First-principles data

Ca2CuO6Ru [R3], constrained to the Ca2RuAgO6 lattice by PBEsol+DMFT => largest lasting magnetic moment of any d shell in the paramagnetic regime 1.353 μB, largest instantaneous d-electron local moment 2.064 μB
CoCrF6Rb [P312] by PBEsol+DMFT => largest lasting magnetic moment of any d shell in the paramagnetic regime 2.930 μB, largest instantaneous d-electron local moment 3.011 μB